Calculated properties

When Gd(BF₄)₃ (space group P6₃/m, hexagonal) is calculated with r2SCAN, the electron density-of-states effective mass is 42 mₑ, the effective density of states at the conduction band edge at room temperature is 6.9e+21 cm^-3, the gap to the next-higher conduction band in the same spin channel is 0.00 eV, the energy of the opposite-spin conduction band minimum above the CBM is 3.01 eV, the valence-band density-of-states effective mass is 41 mₑ and the VB effective density of states at room temperature is 6.5e+21 cm^-3.

When Mg₄In₁₅Ga (space group P4/mmm, tetragonal) is calculated with r2SCAN, the ε_1 at 633 nm is -43 and the imaginary dielectric function ε_2(633 nm) is 14.

We ran r2SCAN on YIr2Si4 (space group Pnma) and found that its average interband contribution to Im(ε) in the 800–2500 nm range is 20.

We ran r2SCAN on Al8SbP7 (space group F-43m) and found that its ΔE_f is -0.6 eV/atom.

We ran r2SCAN on Zn₃InP₃ (space group P4₂/nmc, tetragonal) and found that its mean atomic volume is 21 Å^3/atom.

We ran r²SCAN+rVV10 on BaIBr (space group Pnma, orthorhombic) (at 300 K) and found that its cubic-to-harmonic force ratio in percent at classical thermal displacements is 22, its % of heat-carrying phonon scattering from 4ph processes is 12 and its wave-like tunneling share of κ_L in percent is 11.

When Ni₄Se₃S (space group Pmn2₁, orthorhombic) is calculated with r2SCAN, the occupation n_3d per Ni atom is 8.7, the occupied Ni 3d band center relative to the Fermi level is -2.20 eV, the occupation n_4p per Se atom is 4.5, the occupied Se 4p band center relative to the Fermi level is -4.14 eV, the occupation n_3p per S atom is 4.5 and the occupied S 3p band center relative to the Fermi level is -5.10 eV.

We ran r²SCAN+rVV10 on RbCaCl₃ (space group Pnma, orthorhombic) and found that its hydrogenic donor ionization energy E_D is 217.67 meV, its effective Bohr radius of a hydrogenic donor is 5.8 angstrom and its ε_static (point-charge screening) is 6.5.

We ran r²SCAN + spin-orbit coupling on Cu₂SiS₃ (space group Imm2, orthorhombic) (remark: The undoped crystal's own electrons and holes change the coefficient by 10 μV/K or more up to 10¹⁹ per cm³ at 600 K and up to 10²⁰ at 900 K, and the second set's often at heavier doping and lower temperature too. Those values, of which some even have their sign reversed, hang on the gap, and on giving electrons and holes the same relaxation time. r2SCAN usually makes a gap too narrow. HSE06 gives these bands a gap of 1.14 eV) and found that its undoped conductivity σ along lattice vector c divided by scattering time τ at room temperature is 0.00046 ×10¹⁸ per Ω m s, its undoped conductivity σ along lattice vector c divided by scattering time τ at 600 K is 0.063 ×10¹⁸ per Ω m s and its undoped conductivity σ along lattice vector c divided by scattering time τ at 900 K is 0.38 ×10¹⁸ per Ω m s.

We ran HSE06 on the (11-20) surface of Rb2K2BeAs2 (space group R-3m) (14.2 Å film) and found that its surface electron affinity (EA) is 2.1 eV.

We ran r2SCAN on Bi on AlN(10-10) and found that its interfacial energy σ is 2.15 J m⁻².

We ran HSE06+D3 on TaW₂TcS₈ (space group Cmcm, orthorhombic) and found that its ΔE_f is -1.0 eV/atom.

We ran r²SCAN+rVV10 on SrAl₄Se₇ (space group Pmn2₁, orthorhombic) and found that its minimum aluminum–selenium bond distance d_min is 2.35 angstrom and its minimum strontium–selenium bond distance d_min is 3.19 angstrom.

We ran HSEsol on CsYbS₂ (space group P6₃/mmc, hexagonal) and found that its DOS near E_F (about ±0.4 eV) is 0.625 states/eV per atom.

When CaInVF₆ (space group P312, trigonal) is calculated with HSE06, the size of the largest magnetic moment inside any vanadium atomic sphere is 1.55 Bohr magnetons.

When Pd₂GaBi (space group Pmmn, orthorhombic) is calculated with r2SCAN, the unscreened Drude ħω_p is 5.87 eV, the smallest eigenvalue of the unscreened plasma frequency tensor is 5.03 eV, the lowest plasmon excitation energy is 10.79 eV, the LSPR quality factor −ε′/ε″ (λ = 633 nm) is 0.51, the solar absorptance of an opaque sample is 34 % and the luminous transmittance T_lum for a 10 nm thin film is 26 %.

When V₄Ru₅Cu (space group P4/mmm, tetragonal) is calculated with r2SCAN, the interband ε_2 at 0.5 eV is 62, the interband ε_2 at 0.75 eV is 49, the interband ε_2 at 1 eV is 45, the interband ε_2 at 1.25 eV is 47, the interband ε_2 at 1.5 eV is 48 and the interband ε_2 at 2 eV is 45.

We ran r²SCAN+rVV10 on KHF (space group C2/m, monoclinic) and found that its occupation n_3p per K atom is 6.0, its occupied K 3p band center relative to the valence band maximum is -9.87 eV, its occupation n_1s per H atom is 1.0, its occupied H 1s band center relative to the valence band maximum is -4.09 eV, its occupation n_2p per F atom is 5.8 and its occupied F 2p band center relative to the valence band maximum is -0.31 eV.

We ran r2SCAN on BaLaPt10 (space group Pmmm) and found that its reflectance at 450 nm is 59 %, its reflectance at 550 nm is 64 %, its reflectance at 633 nm is 62 % and its reflectance at 650 nm is 62 %.

We ran G0W0 with spin-orbit coupling on FrCsPtSb2 (space group Cmcm) and found that its calculated energy band gap is 1.4 eV.

When RaCl₂ (space group Fm3̄m, cubic) is calculated with r²SCAN+rVV10, the 11 component of the elastic stiffness tensor in Voigt notation is 51.3 GPa, the 12 component of the elastic stiffness tensor in Voigt notation is 22.5 GPa and the 44 component of the elastic stiffness tensor in Voigt notation is 10.6 GPa.

When C₆H₁₀Cu₄I₄N₈S₂ (space group P1̄, triclinic) is calculated with r²SCAN+rVV10, the electron effective mass parallel to the layers is 15 mₑ, the electron density-of-states effective mass is 8.7 mₑ, the effective density of states at the conduction band edge at room temperature is 6.4e+20 cm^-3, the energy separation to the next conduction band is 0.17 eV, the effective hole mass is 6.3 mₑ and the hole eff. mass (in-plane) is 4.3 mₑ.

When Y₆In₅Al (space group Cmmm, orthorhombic) is calculated with r2SCAN, the mean Bader basin volume V_Bader of Y is 18.5 Å3, the mean Bader basin volume V_Bader of In is 33.8 Å3 and the mean Bader basin volume V_Bader of Al is 31.8 Å3.

We ran r2SCAN on a (101̄0)-oriented surface of Yb₂O₂(CN₂) (space group P3̄m1, trigonal) (terminated by a half-occupied layer of CN₂, with YbO beneath, from the bulk band edges) and found that its surface electron affinity (EA) is 5.2 eV.

When MgNiAu₆ (space group P4/mmm, tetragonal) is calculated with r2SCAN, the mean atomic volume is 17 Å^3/atom.

When Pd8AgSi2 (space group Immm) is calculated with r2SCAN, the minimum palladium–silicon bond distance d_min is 2.47 angstrom, the distance between nearest palladium atoms is 2.65 angstrom and the minimum palladium–silver bond distance d_min is 2.68 angstrom.

When ZnGa₂Te₂Se₂ (space group C2, monoclinic) is calculated with r²SCAN+rVV10, the 11 component of the elastic stiffness tensor in Voigt notation is 94.9 GPa, the 12 component of the elastic stiffness tensor in Voigt notation is 32.6 GPa, the 13 component of the elastic stiffness tensor in Voigt notation is 12.0 GPa, the 22 component of the elastic stiffness tensor in Voigt notation is 61.3 GPa, the 23 component of the elastic stiffness tensor in Voigt notation is 32.0 GPa and the 33 component of the elastic stiffness tensor in Voigt notation is 70.8 GPa.

When P-3m1 Pr2O3(0001) on P42/mnm SnO2(100) is calculated with r²SCAN+rVV10 with HSE06 band edges (remark: 4f levels left out), the valence band step from SnO₂ to Pr₂O₃ is -0.240 eV and the conduction band step from SnO₂ to Pr₂O₃ is 2.10 eV.

When hole carriers in GaAlO₃ (space group R32, rhombohedral) is calculated with HSE06 + spin-orbit coupling, the thermoelectric power at 600 K and a carrier density of 1e+18 cm⁻³ is 825 μV K⁻¹, the thermoelectric power at 600 K and a carrier density of 1e+19 cm⁻³ is 627 μV K⁻¹, the thermoelectric power at 600 K and a carrier density of 1e+20 cm⁻³ is 430 μV K⁻¹ and the thermoelectric power at 600 K and a carrier density of 1e+21 cm⁻³ is 238 μV K⁻¹.

When BiMn2PtO8 (space group Cmmm) is calculated with r²SCAN+U, the mean Bader basin volume V_Bader of Bi is 12.7 Å3, the mean Bader basin volume V_Bader of Mn is 7.4 Å3, the mean Bader basin volume V_Bader of Pt is 12.1 Å3 and the mean Bader basin volume V_Bader of O is 11.6 Å3.

When TaW₃S₅Te₃ (space group P3m1, trigonal) is calculated with SCAN+rVV10, the ΔE_f is -0.6 eV/atom.

When RuIrZnSn (space group F4̄3m, cubic) is calculated with r2SCAN, the 11 component of the elastic stiffness tensor in Voigt notation is 330 GPa, the 12 component of the elastic stiffness tensor in Voigt notation is 160 GPa and the 44 component of the elastic stiffness tensor in Voigt notation is 108 GPa.